Computed values

Formula, Space group, System, Functional, Sommerfeld coefficient γ [mJ/(mol K²)]
Pd3S, Cmcm, -, PBEsol+DMFT, 2.032
tetragonal intermetallic WNb2Al, "P4/mmm, no. 123", -, PBEsol+DMFT, 7.896
hexagonal Ti4GeC2S, "P-6m2, no. 187", -, PBEsol+DMFT, 9.248
lanthanum nickel copper silicide LaNiCuSi2, -, "(100) film, ca. 8 Å thick, in the ordered crystal's own setting", PBEsol+DMFT, 9.530